{"compound": "beta-Sn", "system": "(100) plane strained biaxially by -1.2%", "experiment": "unstrained Sn (beta (white tin), I41/amd): a = 5.832, c = 3.182 Å (298 K, average of several determinations); unstrained Sn (white tin, I41/amd): density = 7.28 g/cm³ (293 K)", "method": "r²SCAN", "unit cell dimension c [Å]": 3.157, "calculated density [g cm⁻³]": 7.237, "average nearest-neighbour interatomic distance [Å]": 3.043, "d_min(Sn–first shell) [Å]": 3.043, "largest Sn–ligand distance in the first coordination shell [Å]": 3.157, "out-of-plane strain normal to (100) [%]": 1.234}
{"compound": "O4TiV", "space_group": "I41md", "system": "under uniaxial strain of -1% in the [100] direction", "method": "r²SCAN", "unit cell dimension c [Å]": 5.919, "calculated density [g cm⁻³]": 4.459, "average nearest-neighbour interatomic distance [Å]": 1.887, "largest V–ligand distance in the first coordination shell [Å]": 2.006}
{"compound": "B2Fe5Si", "space_group": "I4/mcm", "system": "under uniaxial strain of +0.8% in the [100] direction", "experiment": "unstrained B2Fe5Si (Cr5B3 type, I4/mcm): a = 5.54, c = 10.32 Å", "method": "r²SCAN", "unit cell dimension c [Å]": 10.24, "calculated density [g cm⁻³]": 6.893, "average nearest-neighbour interatomic distance [Å]": 2.105, "d_min(B–first shell) [Å]": 1.847, "largest B–ligand distance in the first coordination shell [Å]": 2.237, "average Poisson strain [%]": -0.245}
{"compound": "delta-AuSn", "system": "under uniaxial strain of +0.5% in the [11-20] direction", "experiment": "unstrained AuSn (NiAs type, P63/mmc): a = 4.32, c = 5.52 Å, density = 11.6 g/cm³", "method": "r²SCAN", "remark": "doubtful: the k-mesh, or the interpolation on it, may be too coarse", "unit cell dimension c [Å]": 5.594, "calculated density [g cm⁻³]": 11.39, "d_min(Au–first shell) [Å]": 2.797, "largest Au–ligand distance in the first coordination shell [Å]": 2.880, "average Poisson strain [%]": -0.228}